Computed values

- AgMg2AlSe4 (I-42m): r2SCAN+rVV10 volume of the unit cell 402.6 Å³, number of formula units Z 2
- Mg2Y3Al (P-3m1): SevenNet-l3i5 (machine-learned potential) conventional cell volume 155.4 Å³, number of formula units Z 1
- ZrNi2Si2 (I4/mmm): HSE12s unit cell volume (10 atoms) 134.2 Å³
- TiZrSr3O7 (I4mm): MACE-MPA-0 (machine-learned potential) volume of the unit cell 346.7 Å³, number of formula units Z 2, volume per atom 14.44 Å³
- CsRb3Gd4O8 (R-3m): HSE12 volume of the conventional unit cell (hexagonal axes, 48 atoms) 867.4 Å³, volume per atom 18.07 Å³
- MoWVSe6 (Cm): rev-vdW-DF2 conventional cell volume (Z = 2) 363.4 Å³
- TiSnS2Se2 (Pm): PBE+D3(BJ) volume of the conventional unit cell 134.0 Å³, number of atoms in the cell 6
- SnAl2ZnSb4 (I-42m): r2SCAN cell volume 487.5 Å³, number of formula units Z 2
- InVTiC (P-6m2): BLYP unit cell volume 120.2 Å³, number of formula units Z 2, volume per atom 15.03 Å³
- LiZnAs (P63mc): r2SCAN cell volume V (18 atoms) 306.4 Å³
- V2TeSe3 (P-6m2): r2SCAN+rVV10 conventional cell volume 262.4 Å³, number of formula units Z 2, volume per atom 21.87 Å³
- Pb2KI5 (I4/mcm): r2SCAN+rVV10 volume of the conventional unit cell 1212 Å³, number of atoms in the cell 32
- CaLu2S4 (Pnma): r2SCAN cell volume (Z = 4) 634.8 Å³
- Ni4Be2Zn (I4mm): r2SCAN unit cell volume (Z = 2) 136.2 Å³
- FeHg3Se4 (R3m): r2SCAN volume of the unit cell (hexagonal axes) 665.0 Å³, number of atoms in the cell 24, volume per atom 27.71 Å³
- Ti2HfN3 (C2/m): r2SCAN+SOC unit cell volume 122.8 Å³, number of formula units Z 2
- Fe2SrO5 (Pbam): r2SCAN+U unit cell volume 403.8 Å³, number of atoms in the cell 32
- ZnCdS2 (P6_3mc): PET-OMat-S (machine-learned potential) volume of the unit cell (8 atoms) 184.7 Å³
- rutile hafnium oxide: PBE+U+D3(BJ) conventional cell volume 76.14 Å³, number of atoms in the cell 6
- MoO3 (R3m): r2SCAN unit cell volume (hexagonal axes) 170.9 Å³, number of atoms in the cell 12, volume per atom 14.24 Å³
- LaH3 (Fm-3m): PBE+D3 cell volume V (16 atoms) 167.7 Å³
- KNb3O8 (P21/c): HSEsol unit cell volume 616.8 Å³, number of formula units Z 4
- Ca5(PO4)3F (calcium fluoride phosphate) (P6_3/m): PBE volume of the unit cell 540.5 Å³, number of atoms in the cell 42
- CrPdF6 (P-1): r2SCAN conventional cell volume 95.76 Å³, number of atoms in the cell 8
- TiAg3RbSe4 (P-43m): r2SCAN+rVV10 cell volume 264.8 Å³, number of atoms in the cell 9, volume per atom 29.42 Å³
- LiSrSF (P4/nmm): HSE06 unit-cell volume (8 atoms) 140.3 Å³
- Sn2Pb3SeTe4 (R-3m): HSE06 unit cell volume (hexagonal axes, 30 atoms) 975.3 Å³, volume per atom 32.51 Å³
- FeZn3 (P63/mmc): r2SCAN volume of the conventional unit cell 105.5 Å³, number of atoms in the cell 8
- V3Li5Te7O30 (P1): r2SCAN unit cell volume 557.6 Å³, number of formula units Z 1, volume per atom 12.39 Å³
- TaNbC (P3m1): PET-OMAD-S (machine-learned potential) cell volume V (Z = 5) 205.6 Å³, volume per atom 13.71 Å³
- Mo5NbTa2 (C2/m): HSE06 volume of the unit cell (Z = 2) 259.0 Å³
- NiPtSi (P3m1): r2SCAN+SOC volume of the conventional unit cell 80.56 Å³, number of formula units Z 2